Computed values

compound; symmetry; theory; result
tetragonal scheelite BiVO4; I41/a; PET-OMAD-S (machine-learned potential); "cell volume V 301.8 Å³; number of formula units Z 4; volume per atom 12.57 Å³"
AlLaCaS4; P2_1/m, #11; SevenNet-l3i5 (machine-learned potential); "cell volume V (Z = 2) 332.6 Å³; volume per atom 23.76 Å³"
RuSi2; Fm-3m, #225; PBE; "cell volume V 186.6 Å³; number of atoms in the cell 12; volume per atom 15.55 Å³"
CuSbTeSe; P3m1; HSE06; "cell volume V 104.7 Å³; number of formula units Z 1"
Cu3Rh; Cmmm, #65; r2SCAN; cell volume V (Z = 2) 97.37 Å³
In5RhLu; P4/mmm, #123; PBEsol; "cell volume V 153.1 Å³; number of formula units Z 1; volume per atom 21.87 Å³"
NbP; Fm-3m, #225; MACE-MPA-0 (machine-learned potential); cell volume V (Z = 4) 121.6 Å³
Sn2Bi2TeS4; P-3m1, #164; HSE06+D3; cell volume V (9 atoms) 229.6 Å³